As17Se58Te13S12 glass by r²SCAN+rVV10 (remark: a learned potential made the glass; this method failed its lab check; its conductivities tend to be low) → Allen-Feldman thermal conductivity (100 K) 0.124 W/(m K), Allen-Feldman thermal conductivity (150 K) 0.129 W/(m K), Allen-Feldman thermal conductivity (200 K) 0.131 W/(m K), Allen-Feldman thermal conductivity (250 K) 0.132 W/(m K), Allen-Feldman thermal conductivity (400 K) 0.134 W/(m K), Allen-Feldman thermal conductivity (500 K) 0.134 W/(m K)
AlV3Zr2 [P6_3/mmc] by r2SCAN → volume 17.5 Å³/atom
Cl10La6Os [P-1] by r²SCAN+rVV10 → electron mass (at 18° from [111]) 2.1 m_e, electron mass (at 16° from [11−1]) 3.6 m_e, electron mass (at 12° from [1−10]) 5.8 m_e
Co4O8Sr [C2/m] by r²SCAN+U → electrons per atom (filled shells, Co 3d) 7.0, band centre from the valence band top (filled shells, Co 3d) -2.77 eV, electrons per atom (filled shells, O 2p) 4.9, band centre from the valence band top (filled shells, O 2p) -3.17 eV